{"compound": "6H-perovskite Ba3ZnSb2O9", "method": "r²SCAN", "C11 [GPa]": 192, "C12 [GPa]": 85.1, "C13 [GPa]": 61.9, "C33 [GPa]": 235, "C44 [GPa]": 29.7}
{"compound": "ordered Cs0.5Na0.5CdSb", "space_group": "No. 164", "method": "OFR2", "remark": "doubtful: it includes the strain energy of another functional's geometry", "enthalpy of formation [eV per atom]": -0.42}